{"formula": "LiHoW₂O₈", "sg": "P2/c, No. 13", "xc": "HSE06", "remark": "4f levels left out", "calculated Eg^dir [eV]": 5.23, "calculated band gap including spin-orbit coupling [eV]": 5.06, "calculated direct gap Eg,dir with spin-orbit coupling included [eV]": 5.19}
{"formula": "NbRuCuSn", "sg": "F-43m, No. 216", "xc": "HSE06", "calculated Eg^dir [eV]": 1.40, "calculated band gap including spin-orbit coupling [eV]": 0.60, "calculated direct gap Eg,dir with spin-orbit coupling included [eV]": 1.40}
{"formula": "Na₂Rh₂NpS₆", "sg": "C2/m, No. 12", "xc": "HSE06", "calculated Eg^dir [eV]": 2.11}
{"formula": "Cu₃Cr₂O₈", "sg": "P-1, No. 2", "xc": "r²SCAN+U", "calculated Eg^dir [eV]": 0.22}
{"formula": "CaSc₂Se₄", "sg": "P2/m, No. 10", "xc": "HSE06", "calculated Eg^dir [eV]": 1.53, "calculated band gap including spin-orbit coupling [eV]": 1.41, "calculated direct gap Eg,dir with spin-orbit coupling included [eV]": 1.41}
{"formula": "Ge3As2Te6", "sg": "R-3m", "xc": "HSE06", "calculated Eg^dir [eV]": 0.51, "calculated band gap including spin-orbit coupling [eV]": 0.26, "calculated direct gap Eg,dir with spin-orbit coupling included [eV]": 0.26}
{"formula": "NaLiNiH4", "sg": "I4mm", "xc": "HSE06", "calculated Eg^dir [eV]": 1.85}
{"formula": "CuSbTe₂", "sg": "Pnma, No. 62", "xc": "HSE06", "calculated Eg^dir [eV]": 1.04}
{"formula": "TlAgTe₃", "sg": "C2/c, No. 15", "xc": "HSE06", "calculated Eg^dir [eV]": 1.30}
{"formula": "NaMnVO₄", "sg": "Pnma, No. 62", "xc": "HSE06", "calculated Eg^dir [eV]": 3.60}
{"formula": "NaSrGaF₆", "sg": "P2₁2₁2₁, No. 19", "xc": "HSE06", "calculated Eg^dir [eV]": 8.58}
{"formula": "C₉H₁₄GdN₃O₁₀", "sg": "P-1, No. 2", "xc": "HSE06", "calculated Eg^dir [eV]": 6.35}